Calculated properties

Q: What does HSE06 hybrid DFT give for In₂Al₂PAs₃ (P4̄m2) (ε_biax = +2% in the (110) plane)?
A: The lowest optical phonon frequency at Γ (imaginary shown as negative) is 60.69 cm^-1.

Task: estimate the r2SCAN meta-GGA result for silicon carbide (SiC) (C2/m) (uniaxial [100] strain of -3.6%, laterally clamped).
Answer: lowest optical phonon frequency at Γ (imaginary shown as negative) 224.5 cm^-1

Task: estimate the r2SCAN meta-GGA result for ScZrGa (I4mm) (on the lattice of ScZrAl).
Answer: lowest optical phonon frequency at Γ (imaginary shown as negative) 143.1 cm^-1

Q: What does vdW-DF2 give for ZrIrCoAl (F-43m)?
A: The lowest optical phonon frequency at Γ (imaginary shown as negative) is 148.8 cm^-1.

Task: estimate the N12 result for niobium monoxide (NbO) (Pm3̄m) (+0.5% strain applied along the [111] axis).
Answer: lowest optical phonon frequency at Γ (imaginary shown as negative) 184.2 cm^-1

Q: What does r2SCAN meta-GGA give for Mg2HgZn2Se5 (I-4m2) (at 1.5 GPa)?
A: The lowest optical phonon frequency at Γ (imaginary shown as negative) is 23.53 cm^-1, the mean clamped-ion dielectric constant is 6.028 and the long-wavelength index of refraction (isotropic average) is 2.455.

Task: estimate the EAM (force field) result for TiCoNiAl (F-43m).
Answer: lowest optical phonon frequency at Γ (imaginary shown as negative) 170.4 cm^-1

Task: estimate the PET-OMAD-S+D3(BJ) (machine-learned potential) result for CaZnAsCl (R3̄m).
Answer: lowest optical phonon frequency at Γ (imaginary shown as negative) 46.96 cm^-1

Task: estimate the r2SCAN meta-GGA result for ordered Mg₀.₄Cd₀.₆S (R3̄m) (at the lattice parameters of Mg₂Pb₃S₅).
Answer: lowest optical phonon frequency at Γ (imaginary shown as negative) -82.46 cm^-1

Task: estimate the r2SCAN meta-GGA result for AgMnO2 (C2/m) (+1% biaxial strain in the (100) plane) (remark: not the ground state).
Answer: lowest optical phonon frequency at Γ (imaginary shown as negative) 81.72 cm^-1

Task: estimate the PET-OMat-S (machine-learned potential) result for Ti₆HfNb₂In₃ (Cmmm) (biaxially strained by +2.4% in the (001) plane, cell otherwise fixed).
Answer: lowest optical phonon frequency at Γ (imaginary shown as negative) 42.63 cm^-1

Q: What does DFT (PBEsol) give for ZrZnAg2 (I-4m2)?
A: The lowest optical phonon frequency at Γ (imaginary shown as negative) is 125.9 cm^-1.

Q: What does PET-OMat-S (machine-learned potential) give for In₅Ga₂P₅As₂ (R3m) (under 1 GPa)?
A: The lowest optical phonon frequency at Γ (imaginary shown as negative) is 29.28 cm^-1.

Task: estimate the CHGNet 0.3.0 (machine-learned potential) result for CdIr2Sn2 (P-3m1) (+3% biaxial strain in the (0001) plane).
Answer: lowest optical phonon frequency at Γ (imaginary shown as negative) -31.61 cm^-1

Q: What does DFT (PBEsol) give for KAgF₂ (P6₃/mmc) (ε_biax = +3% in the (112̄0) plane)?
A: The lowest optical phonon frequency at Γ (imaginary shown as negative) is -32.93 cm^-1, the mean clamped-ion dielectric constant is 2.786 and the long-wavelength index of refraction (isotropic average) is 1.669.

Q: What does CHGNet 0.3.0 (machine-learned potential) give for CoNiCuSn₂ (P3m1) (ε_biax = +2% in the (112̄0) plane)?
A: The lowest optical phonon frequency at Γ (imaginary shown as negative) is 66.21 cm^-1.

Q: What does r²SCAN+D4 give for ordered AlP₀.₄As₀.₆ (I4̄m2) (under 1.5 GPa)?
A: The lowest optical phonon frequency at Γ (imaginary shown as negative) is 81.09 cm^-1, the mean clamped-ion dielectric constant is 7.782 and the long-wavelength index of refraction (isotropic average) is 2.790.

Task: estimate the HSE06 hybrid DFT result for HgMgSe2 (Pmc21) (+1.2% biaxial strain in the (001) plane).
Answer: lowest optical phonon frequency at Γ (imaginary shown as negative) 24.25 cm^-1

Q: What does DFT-LDA give for RbMgBi (P4/nmm)?
A: The lowest optical phonon frequency at Γ (imaginary shown as negative) is 51.48 cm^-1.

Q: What does DFT (PBEsol) give for TiAlTa₂C₄ (P2/m)?
A: The lowest optical phonon frequency at Γ (imaginary shown as negative) is 100.3 cm^-1, the electron-phonon coupling constant λ is 0.448 and the 300 K electron mean free path is 7.886 nm.

Task: estimate the DFT-LDA result for Pb₂Te₃ (R3̄m).
Answer: lowest optical phonon frequency at Γ (imaginary shown as negative) 49.79 cm^-1

Task: estimate the HSE06 hybrid DFT result for Ir₇Sn (Fm3̄m).
Answer: lowest optical phonon frequency at Γ (imaginary shown as negative) 98.62 cm^-1

Task: estimate the DFT (PBEsol) result for baddeleyite-type titanium dioxide.
Answer: lowest optical phonon frequency at Γ (imaginary shown as negative) 137.4 cm^-1

Task: estimate the WC result for copper(III) fluoride (CuF₃) (R3̄c) (ε_biax = +2.4% in the (101̄0) plane).
Answer: lowest optical phonon frequency at Γ (imaginary shown as negative) 135.2 cm^-1

Task: estimate the PET-OMat-S (machine-learned potential) result for MoPt₄ (I4/m) (ε_biax = -0.5% in the (001) plane).
Answer: lowest optical phonon frequency at Γ (imaginary shown as negative) 109.4 cm^-1

Q: What does HSE06 hybrid DFT give for AgCu (P4/mmm)?
A: The lowest optical phonon frequency at Γ (imaginary shown as negative) is 131.5 cm^-1.

Task: estimate the r2SCAN meta-GGA result for SrIrFeB₂ (I4̄m2).
Answer: lowest optical phonon frequency at Γ (imaginary shown as negative) 94.90 cm^-1

Task: estimate the DFT (PBEsol) result for gallium tantalate (GaTaO₄) (Cmmm).
Answer: lowest optical phonon frequency at Γ (imaginary shown as negative) 91.96 cm^-1, mean clamped-ion dielectric constant 5.155 and long-wavelength index of refraction (isotropic average) 2.270

Q: What does DFT (PBEsol) give for SrCaSSe (R3m)?
A: The lowest optical phonon frequency at Γ (imaginary shown as negative) is 120.6 cm^-1, the mean clamped-ion dielectric constant is 5.350, the long-wavelength index of refraction (isotropic average) is 2.313 and the ne − no is -0.002.

Q: What does PET-OMat-S (machine-learned potential) give for Ti3Ga2 (R-3m)?
A: The lowest optical phonon frequency at Γ (imaginary shown as negative) is 125.2 cm^-1.

Task: estimate the SevenNet-l3i5 (machine-learned potential) result for V₃Cr₂ (R3̄m).
Answer: lowest optical phonon frequency at Γ (imaginary shown as negative) 140.3 cm^-1

Q: What does PET-OMat-S (machine-learned potential) give for ZrTa2Rh9 (P-3m1) (+1% uniaxial strain along [11-20])?
A: The lowest optical phonon frequency at Γ (imaginary shown as negative) is 91.73 cm^-1.